Calculated properties

crystal & symmetry & system & theory & remark & result \\
\hline
Li8SbS6 & R-3 & - & HSE06 & - & max. abs. magnetic moment per Sb atom (within atomic spheres) 0.15 Bohr magnetons \\
3R-silver indium oxide & - & Oᵢ & r2SCAN with HSE06 band edges & further charges may be stable & relaxation energy for hole capture in charge state 0 0.26 eV; mean phonon energy of the q → q + 1 hole-capture transition with q = 0 39 meV; lower-bound estimate of the Huang–Rhys parameter S for hole trapping in charge state 0 6.8 \\
Pa-3 MgTe₂(110)/Pnma SrV₂O₆(001) & - & - & r2SCAN+rVV10 & - & work of separation per unit area 0.47 J/m^2; minimum interfacial distance 2.01 Å; dipole-induced potential shift at the interface 0.56 eV \\
KMo3Se3 & P63/m & (10-10) surface & r2SCAN+rVV10 & - & surface energy per unit area 0.30 J/m^2 \\
Cu₂GeNiO₄ & P2/m & at 300 kelvin & r2SCAN+U & - & frequency ω at which the normalized cumulative κL reaches 50% 57 1/cm; frequency ω at which the normalized cumulative κL reaches 90% 205 1/cm \\
Co₄CuFeSe₈ & F-43m & - & r²SCAN & - & mean Cu Bader volume 15.1 Å^3; mean Co Bader volume 10.3 Å^3; mean Fe Bader volume 13.7 Å^3; mean Se Bader volume 22.6 Å^3 \\
La4SiAs2 & I-42d & - & r2SCAN+rVV10 & - & volume per atom 28.0 A^3/atom \\
BCuNb₂Se₂ & P3m1 & - & r²SCAN & - & G-modulus 69 GPa; elastic modulus (E) 177 GPa \\
beta-NaFeO2-type lithium thiogallate & - & - & revPBE & - & formation energy -1.00 eV per atom \\
ScTi2VO6 & P1 & - & r2SCAN+U & - & bulk/shear modulus ratio 2.37; longitudinal speed of sound 8.26 km s⁻¹; vt 4.29 km s⁻¹; average sound velocity 4.80 km s⁻¹; T_Debye 645 K; theoretical minimum κL 1.9 W/(m·K) \\
IMgNaNiO₆ & P312 & - & r²SCAN & - & formation energy relative to the convex hull 143 meV atom⁻¹; energy of cohesion 3.81 eV per atom; density 4.43 g/cm^3; SOC-corrected formation energy -1.223 eV per atom \\
Au₂SeSnTe₃Zn & Cm & - & GGA-PBEsol & - & lowest ω_opt(Γ) (< 0 if imaginary) 18.84 1/cm \\